We ran r2SCAN on La2Cu6P5 in I4/mmm and found that its atomic volume is 16 Å^3/atom.

We ran r2SCAN on monoclinic RbAu2F7 (rubidium gold fluoride) in C2/c, no. 15 and found that its nearest-neighbour Au–F distance is 1.90 Å and its nearest-neighbour Rb–F distance is 2.92 Å.

When hexagonal Ti6Bi2P (titanium bismuth phosphide) in P-62m, no. 189 is calculated with MACE-MPA-0 (machine-learned potential) (remark: without LO-TO splitting), the highest-frequency Γ mode without LO–TO splitting is 426 cm⁻¹.

We ran r²SCAN+rVV10 on Ca6Se5 in C2/m and found that its E_f is -2.1 eV atom⁻¹.

When trigonal TlMnScBr6 (thallium manganese scandium bromide) in P-31c, no. 163 is calculated with r²SCAN+U+rVV10, the E_above_hull is 34 meV/atom, the mass density is 4.48 g cm⁻³ and the formation energy with SOC is -1.456 eV atom⁻¹.

We ran r2SCAN on monoclinic SrCuAlS3 (strontium copper aluminum sulfide) in P21/m, no. 11 and found that its average QTAIM atomic volume of Sr is 18.4 Å3, its average QTAIM atomic volume of Cu is 11.7 Å3, its average QTAIM atomic volume of Al is 5.0 Å3 and its average QTAIM atomic volume of S is 27.1 Å3.

When triclinic ZnGa2Se3S in P1, no. 1 is calculated with r2SCAN, the elastic constant C24 is 2.7 GPa, the elastic constant C25 is 0.2 GPa, the elastic constant C26 is 1.8 GPa, the elastic constant C34 is 2.8 GPa, the elastic constant C35 is -3.2 GPa and the elastic constant C36 is 0.3 GPa.

When tetragonal Ca2PdZn7 intermetallic in P-4m2, no. 115 is calculated with r2SCAN, the atomic volume is 18 Å^3/atom.

We ran r²SCAN+rVV10 on hexagonal Ti(0001) grown on tetragonal AlInAs2(100) [zincblende (110)] and found that its minimum atom–atom distance between film and substrate is 2.44 Å and its interfacial dipole is -0.149 eV.

We ran r²SCAN+rVV10 shifted to the HSE06 gap on trigonal TlCaErBr6 (thallium calcium erbium bromide) in P-31c, no. 163 and found that its refractive index extrapolated to infinite wavelength is 1.86, its optical permittivity ε_opt is 3.48, its index of refraction at 589 nm is 1.91, its birefringence in the long-wavelength limit is 0.007, its birefringence at 589 nm is 0.006 and its Abbe's number is 25.

We ran r²SCAN+rVV10 on monoclinic AgRhTe4 (silver rhodium telluride) in P2/m, no. 10 and found that its shear modulus G is 26.2 GPa, its Young's modulus is 65.3 GPa, its Poisson's coefficient ν is 0.25, its mass density is 7.62 g cm⁻³, its bulk modulus (K) is 40.7 GPa and its Ranganathan–Ostoja-Starzewski anisotropy index is 0.66.

When Ca35PtN12Te18 in P1 is calculated with r²SCAN+rVV10, the mass density is 4.19 g cm⁻³, the energy relative to competing phases is 42 meV/atom and the cohesive energy is 4.34 eV atom⁻¹.

When Zn6S5Se in R3m is calculated with r2SCAN, the atomic volume is 20 Å^3/atom.

We ran r2SCAN on orthorhombic La4Pd3Al intermetallic in Pmm2, no. 25 and found that its ε2^inter(3 eV) is 9.8 and its ε2^inter(5 eV) is 6.1.

We ran r2SCAN on monoclinic CoTi2Se4 (cobalt titanium selenide) in C2/m, no. 12 and found that its elastic constant C46 is 5.5 GPa.

We ran r²SCAN+rVV10 on a random alloy of W0.65V0.35S2 in R3m and found that its atomic volume is 18 Å^3/atom.